Computed values

HSEsol predicts that a sheet of SiP (2L, θ = 180°, P atop Si) has a calculated direct gap E$_g$,dir of 2.672 eV. r²SCAN predicts that Y3RuZn2 (space group Cmmm) has a principal EFG component V$_{zz}$ at the Ru site of -0.76 ×10²¹ V/m², an EFG asymmetry parameter η at the Ru site of 0.03, an absolute value of the nuclear quadrupole coupling constant of ruthenium of 8.49 MHz and a highest Ru NQR frequency of 2.55 MHz. r2SCAN+rVV10 predicts that C6H16Br4Cu2N2 (space group P21/c) has a nitrogen 2p occupation number per atom of 2.9, a centre of gravity of the occupied N 2p states with respect to the top of the valence band of -9.04 eV, a hydrogen 1s occupation number per atom of 0.6, a centre of gravity of the occupied H 1s states with respect to the top of the valence band of -6.77 eV, a copper 3d occupation number per atom of 9.9 and a centre of gravity of the occupied Cu 3d states with respect to the top of the valence band of -0.83 eV. HSE predicts that LaNiCu$_2$ (space group R3m, rhombohedral) has a calculated E$_g$ of 0.00 eV. GGA-PBEsol predicts that La$_2$CoNiCu$_2$Si$_4$ (space group P4mm, tetragonal) (+1.5% equibiaxial strain in (110)) (remark: doubtful) has a density of states within about 0.2 eV of the Fermi energy of 0.549 states/eV per atom. r²SCAN gives WMo$_2$Cr$_3$ (space group Cmmm, orthorhombic) a spontaneous magnetization of 0.073 T and a P(E$_F$) of -12 %. r²SCAN gives BaMg$_2$ZnSi (space group I4mm, tetragonal) a principal EFG component V$_{zz}$ at the Si site of 1.66 ×10²¹ V/m² and an EFG asymmetry parameter η at the Si site of 0.00. GGA-PBEsol predicts that tetragonal Lu$_2$Ge$_2$O$_7$ has an ε$_s$ of 11.6. r2SCAN+rVV10 gives Ag$_2$BeSnSe$_4$ (space group I$\bar{4}$, tetragonal) an average Ag Bader charge of 0.33 e, an average Be Bader charge of 1.63 e, an average Sn Bader charge of 1.28 e and an average Se Bader charge of -0.89 e. r²SCAN gives La$_2$Au$_4$Al$_3$ (space group Cmce, orthorhombic) a principal EFG component V$_{zz}$ at the La site of -3.39 ×10²¹ V/m², an absolute value of the nuclear quadrupole coupling constant of lanthanum of 16.9 MHz and a highest La NQR frequency of 3.44 MHz. r2SCAN with HSE06 band edges predicts that Ho on Cu's site in Cu2O3 (space group Fdd2) has a ZPL position for hole capture by a center of charge 0 of 0.96 eV, a d$_{FC}$ (hole capture, initial charge state 0) of 0.09 eV and a PL peak position for radiative hole capture by the 0 charge state of 0.87 eV. r²SCAN predicts that VCrRuAl (space group F$\bar{4}$3m, cubic) has a bare conduction-electron plasma energy E$_p$ of 3.25 eV, a lowest plasmon energy of 19.68 eV, a fraction of incident sunlight absorbed by an opaque specimen of 48 %, a daylight transmission at 10 nm thickness of 19 % and an average interband contribution to Im(ε) in the 800–2500 nm range of 18.